{"compound": "Nb1 Sn1 Ta1 Te6", "space_group": "Cm", "method": "DFT (LDA)", "unit cell volume (Z = 2) [Å³]": 492.5}